- Pt₆AgZn (P4/mmm): DFT-r2SCAN bare intraband plasma frequency ħω_p 6.04 eV, lowest principal unscreened plasma frequency 5.99 eV, −ε_1/ε_2 at 633 nm 0.77, absorptance averaged over the solar spectrum in the opaque limit 26 %, fraction of daylight transmitted by a 10-nm-thick film 21 %, bandwidth of hyperbolic dispersion 0.00 eV
- Ag₆Ga (R-3): DFT-r2SCAN bare intraband plasma frequency ħω_p 7.48 eV, −ε_1/ε_2 at 633 nm 3.3, absorptance averaged over the solar spectrum in the opaque limit 15 %, fraction of daylight transmitted by a 10-nm-thick film 44 %, bandwidth of hyperbolic dispersion 0.00 eV, average imaginary part of the interband relative permittivity (800–2500 nm) 41
- Pt9Cu2Zn (P4/mmm): DFT-r2SCAN bare intraband plasma frequency ħω_p 5.52 eV, lowest principal unscreened plasma frequency 5.30 eV, lowest plasmon energy 21.32 eV, −ε_1/ε_2 at 633 nm 0.83, absorptance averaged over the solar spectrum in the opaque limit 24 %, fraction of daylight transmitted by a 10-nm-thick film 20 %
- SrLaMgZn (F-43m): DFT-r2SCAN bare intraband plasma frequency ħω_p 3.79 eV, lowest plasmon energy 10.45 eV, −ε_1/ε_2 at 633 nm 0.36, absorptance averaged over the solar spectrum in the opaque limit 39 %, fraction of daylight transmitted by a 10-nm-thick film 32 %, average imaginary part of the interband relative permittivity (800–2500 nm) 31